r2SCAN gives H-phase AlCTi2 a unit cell volume (8 atoms) of 110.9 Å³.
r2SCAN gives AlInSSe2 (R3m) a unit cell volume (hexagonal axes, 15 atoms) of 369.9 Å³.
PBEsol gives CdSb2Sn (P3m1) a unit cell volume (Z = 1) of 136.7 Å³ and a volume per atom of 34.18 Å³.
PBEsol gives HfSe4Sn (Pc) a unit cell volume of 276.6 Å³, a number of atoms in the cell of 12 and a volume per atom of 23.05 Å³.
r2SCAN gives AlCHf (Pmma) a unit cell volume (Z = 26) of 1064 Å³ and a volume per atom of 13.64 Å³.
GFN1-xTB (tight binding) predicts that boron phosphide (P6_3/mmc) has a unit cell volume (4 atoms) of 62.90 Å³.
PBEsol gives Nb4CP2N (P-3m1) a unit cell volume of 105.8 Å³ and a number of atoms in the cell of 8.
HSE06 gives Bi2Pd3Se6 (I-43m) a unit cell volume (Z = 4) of 1727 Å³ and a volume per atom of 39.24 Å³.
r²SCAN+rVV10 gives AsBGaN (P-6m2) a unit cell volume of 64.21 Å³ and a number of formula units Z of 1.
PBEsol gives NbW2 (Cmmm) a unit cell volume (Z = 4) of 194.4 Å³ and a volume per atom of 16.20 Å³.
PET-MAD-S 1.6 (machine-learned potential) gives Mg2S3SeSn2 (Pmm2) a unit cell volume of 229.7 Å³ and a number of atoms in the cell of 8.
LDA gives In3GaAs2Sb2 (Pmm2) a unit cell volume of 233.5 Å³ and a number of atoms in the cell of 8.
LDA gives lithium gallium selenide (P3m1) a unit cell volume (Z = 1) of 88.80 Å³.
PBEsol gives Mo8Ni (I4/mmm) a unit cell volume (18 atoms) of 267.7 Å³.
r2SCAN predicts that Ni4Rh (I4/m) has a unit cell volume (10 atoms) of 113.1 Å³.
r²SCAN+U+rVV10 predicts that MnMoO6Te (P2_12_12) has a unit cell volume (Z = 2) of 239.6 Å³.